With rev-vdW-DF2, we obtain for orthorhombic perovskite samarium scandium oxide a volume of the conventional unit cell (Z = 4) of 253.8 Å³.